According to DFT-PBEsol, In2Ga2PAs3 (Pm) has a unit-cell volume of 196.6 Å³ and a number of atoms in the cell of 8.

At the DFT-PBEsol level, Ge1 Pb3 S3 Se1 (Pmmm) shows a unit cell volume (Z = 1) of 198.3 Å³.

According to r2SCAN+rVV10, potassium niobium chloride (KNbCl6) (P312) has a cell volume (8 atoms) of 240.2 Å³.

At the DFT-PBEsol level, the Mg-Rh-Ga compound MgRhGa (P4/nmm) shows a conventional cell volume (6 atoms) of 103.1 Å³ and a volume per atom of 17.18 Å³.

At the SevenNet-0 (machine-learned potential) level, Al1 Ga1 Ni4 Sc1 Ti1 (Imm2) shows a unit cell volume (Z = 4) of 447.5 Å³.

According to DFT-r2SCAN, Ra2N2H (C2/c) has a unit cell volume (20 atoms) of 453.2 Å³ and a volume per atom of 22.66 Å³.

According to SevenNet-l3i5 (machine-learned potential), SiO2 (P6422) has a volume of the conventional unit cell (Z = 3) of 126.2 Å³.

At the MS2 level, tin carbide (SnC) (Fm-3m) shows a unit cell volume (8 atoms) of 105.8 Å³.